NaLi8Co12Al15 [Cmmm, #65] by r²SCAN (remark: the magnetic order is undecided) -> net magnetic moment 0.00 μB per formula unit
Sc2Co [I4/mcm, #140] by r²SCAN -> net magnetic moment 0.00 μB per formula unit
CrF2 [Pbca] by r2SCAN+U -> net magnetic moment 4.00 μB per formula unit
KMoSe2 [Fd-3m, #227] by PBE -> net magnetic moment 0.00 μB per formula unit